Calculated properties

Crystal	Symmetry	Method	Result
RaPb7Zr4Ti4O24	Fmm2	r2SCANh	cell volume V (160 atoms) 2173 Å³
aluminum metaborate	P21/c	r2SCAN+rVV10	cell volume V (40 atoms) 362.4 Å³; volume per atom 9.060 Å³
CsKSnClF3	C2/m	r2SCAN+rVV10	cell volume V (28 atoms) 741.7 Å³
PdUSb2	P4/nmm	r2SCAN meta-GGA	cell volume V (8 atoms) 189.8 Å³
Re2MoB	Cmcm	r2SCAN meta-GGA	cell volume V (Z = 4) 200.6 Å³
ScLa15Si24O72	P1	r2SCAN meta-GGA	cell volume V (112 atoms) 1600 Å³
Ge3Si	Pmm2	HSE06 hybrid DFT	cell volume V 177.1 Å³; number of formula units Z 2
KZn2InSe4	I222	HSE06 hybrid DFT	cell volume V (Z = 2) 464.3 Å³